Calculated properties

compound, space group, case, functional, remark, result
Al3 Ga1 N4, Pm, "1s core orbital of nitrogen, reference: TiN, in space group 225", r2SCAN, -, binding energy from the valence band top 394.99 eV; binding energy shift -2.18 eV; initial state part of the shift -3.60 eV; screening part of the shift 1.42 eV
C1 S2, P42/mnm, under an applied pressure of 4 GPa, HSE06+BSE, -, binding energy of the lowest direct exciton 1.088 eV; energy of the lowest bright exciton 2.246 eV
Au2 Ba3, R-3m, -, r²SCAN+rVV10, -, colour CIELAB (L*) 86; colour CIELAB (a*) -2; colour CIELAB (b*) -1; colour CIELAB (C*) 3
Hf1 Pd1 Zr1, I4mm, -, r2SCAN, -, width of hyperbolic range 0.00 eV; mean interband ε2 from 800 to 2500 nm 31
O4 Tl3 V1, Imm2, -, PBEsol, -, energy of formation -1.48 eV/atom
Ta6GaC4, Cmcm, -, r2SCAN, -, density 14.24 g/cm³; energy above competing phases 42 meV/atom; cohesive energy 8.00 eV/atom; states at Fermi level 0.34 per eV per atom
Eu1 O12 P4 Tl2, I-4, -, r2SCAN, -, field gradient Vzz (P) -8.11 ×10²¹ V/m²; field gradient's asymmetry (P) 0.59
CsCmS4, P4/nbm, -, r²SCAN+rVV10, -, "band centre from the valence band top (filled shells, S 3p) -3.28 eV"
CaZn3S2Se2, R3m, -, GW (G0W0@HSE06), -, theoretical band gap 2.77 eV
Mg3 O1 Sn1, Pm-3m, -, r2SCAN, -, lattice constant a 4.346 Å; density 4.200 g/cm³; mean distance to the nearest neighbour 2.353 Å
Ti3Co2Ag, P4/mmm, -, r2SCAN, -, density of states within about 0.4 eV of the Fermi level 0.743 states/eV per atom; spin polarisation near the Fermi level 45.87 %; highest zone-centre vibration of the computed cell 305.2 cm⁻¹; largest spin moment on one atom 1.330 μB
Ac1 S1 Sb1, P4/nmm, -, r²SCAN+rVV10, -, permittivity at 633 nm (ε1) -0.26; permittivity at 633 nm (ε2) 3.2
Cu1 O7 P2 Zn1, C2, -, r²SCAN+U, not an altermagnet, spin polarisation of a current along its best direction 0.00 %; largest altermagnetic splitting 0.00 eV; mean altermagnetic splitting 0.000 eV
Zr2Sn, I4/mmm, -, HSE06, -, lowest optical phonon at the zone centre (negative if imaginary) 153.1 cm⁻¹
Ce3 Na4 Np1 S8, R-3m, -, r2SCAN, -, magnetisation 0.21 T
Ge1 Rh1 Sr1, P4/nmm, -, r²SCAN+rVV10, -, shear modulus 29.4 GPa; Young's modulus 69.5 GPa; Poisson ratio 0.18; density 5.93 g/cm³; hydrostatic bulk modulus 23.5 GPa; universal anisotropy index 3.8
Ag1 Fe1, P4/mmm, -, r2SCAN, -, energy of formation 0.39 eV/atom
Ag1 Bi1 Pd14, P4/mmm, -, r2SCAN, -, mean Bader charge (Pd) -0.06 e; mean Bader charge (Ag) 0.15 e; mean Bader charge (Bi) 0.75 e
ScAg2Al3, P6/mmm, on the lattice of ScCu2Al3, PET-OMat-S (machine-learned potential), -, lowest optical phonon at the zone centre (negative if imaginary) -89.96 cm⁻¹
H4 N12 P6 Sr1, Fmm2, -, r2SCAN, -, gap slope with pressure 45.3 meV/GPa; theoretical gap slope with log volume -4.52 eV; theoretical least direct gap slope with log volume -5.25 eV; hydrostatic bulk modulus 99.6 GPa
AlAm3S6, Cmc21, -, r2SCAN, -, nearest neighbours (Al–S) 2.25 Å; nearest neighbours (Am–S) 2.71 Å
TmPaSe4, C2/m, -, r²SCAN+rVV10, 4f levels left out, energy above hull 22 meV/atom; density 6.71 g/cm³
ScRhGe, Pnma, "(010) surface, 4.1 Å film", HSE06, doubtful: it includes the strain energy of another functional's geometry, surface energy 1.81 J/m2
Al1 Co1 Ga4, I4/mcm, "(211) face, spin polarisation off", r2SCAN, -, work function 4.32 eV